* MoCrCN [R3m]: PBE (remark: other calculations of this phase find no net moment) net moment per formula unit 1.24 μB
* Ta32Se5S8 [C2/m]: r2SCAN+rVV10 net moment per formula unit 0.00 μB
* CaMnO$_4$Se [R$\bar{3}$]: r2SCAN+U net moment per formula unit 0.00 μB
* beta-molybdenum diboride [R$\bar{3}$m]: r2SCAN net moment per formula unit 0.00 μB
* Cu$_3$RuCa$_2$O$_6$ [C2/m]: optPBE-vdW (remark: another spin order may be lower) net moment per formula unit 2.79 μB
* RhNiF$_6$ [R$\bar{3}$]: r2SCAN+U net moment per formula unit 3.00 μB
* Fe$_2$CsTeSe$_2$ [Cmcm]: r2SCANh net moment per formula unit 0.00 μB
* Co$_2$LaSbAs [Fmm2]: r2SCAN (remark: another spin order may be lower) net moment per formula unit 1.92 μB